r²SCAN predicts that the Pd-Ag-Au compound PdAgAu (C2, #5) has a unscreened plasma energy of free electrons of 6.26 eV, a least unscreened plasma energy over polarisations of 6.16 eV, a plasmonic quality −ε1/ε2 at 633 nm of 0.43, a sunlight absorbed by an opaque piece of 34 %, a daylight through a 10 nm film of 29 % and a mean interband ε2 from 800 to 2500 nm of 19. r²SCAN predicts that Sc4GaSiN2 (P-6m2) has a unscreened plasma energy of free electrons of 3.93 eV, a least unscreened plasma energy over polarisations of 1.26 eV, a lowest plasmon of 13.80 eV, a plasmonic quality −ε1/ε2 at 633 nm of 0.09 and a sunlight absorbed by an opaque piece of 45 %. r²SCAN predicts that the Ti-Ta-Ni-Sn compound Ti4TaNi5Sn5 (R3m, #160) has a unscreened plasma energy of free electrons of 1.79 eV, a least unscreened plasma energy over polarisations of 1.24 eV, a lowest plasmon of 15.77 eV, a sunlight absorbed by an opaque piece of 51 %, a daylight through a 10 nm film of 16 % and a width of hyperbolic range of 0.00 eV. r²SCAN gives the Ti-Ir-Sn compound Ti2Ir2Sn (P4/mbm, #127) a unscreened plasma energy of free electrons of 2.53 eV, a lowest plasmon of 13.68 eV, a sunlight absorbed by an opaque piece of 41 %, a daylight through a 10 nm film of 12 %, a width of hyperbolic range of 0.00 eV and a mean interband ε2 from 800 to 2500 nm of 44. r²SCAN predicts that the Ti-Rh-In compound Ti2Rh2In (P4/mbm, #127) has a unscreened plasma energy of free electrons of 3.69 eV, a least unscreened plasma energy over polarisations of 3.51 eV, a lowest plasmon of 12.03 eV, a sunlight absorbed by an opaque piece of 41 %, a daylight through a 10 nm film of 16 % and a width of hyperbolic range of 0.00 eV. r²SCAN predicts that titanium zinc antimonide (Ti10ZnSb5) (I422, #97) has a unscreened plasma energy of free electrons of 2.10 eV, a least unscreened plasma energy over polarisations of 1.57 eV, a lowest plasmon of 17.61 eV, a sunlight absorbed by an opaque piece of 47 %, a daylight through a 10 nm film of 34 % and a width of hyperbolic range of 0.00 eV. r²SCAN gives scandium rhodium zinc silicide (Sc2Rh5ZnSi2) (P4/mbm, #127) a unscreened plasma energy of free electrons of 2.70 eV, a least unscreened plasma energy over polarisations of 1.43 eV, a lowest plasmon of 18.98 eV, a plasmonic quality −ε1/ε2 at 633 nm of 0.15, a sunlight absorbed by an opaque piece of 43 % and a daylight through a 10 nm film of 27 %. r²SCAN predicts that SnP (tin monophosphide) (P4/mmm, #123) has a unscreened plasma energy of free electrons of 5.25 eV, a least unscreened plasma energy over polarisations of 4.11 eV, a lowest plasmon of 16.08 eV, a sunlight absorbed by an opaque piece of 39 %, a daylight through a 10 nm film of 10 % and a width of hyperbolic range of 0.00 eV. r²SCAN gives the Sr-Ir-Zn compound Sr4IrZn3 (Pmm2, #25) a unscreened plasma energy of free electrons of 3.12 eV, a least unscreened plasma energy over polarisations of 1.66 eV, a lowest plasmon of 6.88 eV, a plasmonic quality −ε1/ε2 at 633 nm of 0.38, a sunlight absorbed by an opaque piece of 40 % and a daylight through a 10 nm film of 40 %. r²SCAN gives the Mg-Rh-Au compound Mg5RhAu4 (P4/mmm, #123) a unscreened plasma energy of free electrons of 6.59 eV, a least unscreened plasma energy over polarisations of 5.59 eV, a lowest plasmon of 14.45 eV, a plasmonic quality −ε1/ε2 at 633 nm of 1.6, a sunlight absorbed by an opaque piece of 19 % and a daylight through a 10 nm film of 26 %. r²SCAN gives the Sc-Mo-Bi compound Sc6MoBi2 (P-62m, #189) a unscreened plasma energy of free electrons of 1.15 eV, a least unscreened plasma energy over polarisations of 0.94 eV, a lowest plasmon of 14.25 eV, a plasmonic quality −ε1/ε2 at 633 nm of 0.00, a sunlight absorbed by an opaque piece of 49 % and a daylight through a 10 nm film of 30 %. r²SCAN predicts that the Fe-Al compound FeAl2 (Cmcm, #63) has a unscreened plasma energy of free electrons of 4.50 eV, a least unscreened plasma energy over polarisations of 3.69 eV, a lowest plasmon of 17.86 eV, a sunlight absorbed by an opaque piece of 48 %, a daylight through a 10 nm film of 22 % and a width of hyperbolic range of 0.00 eV.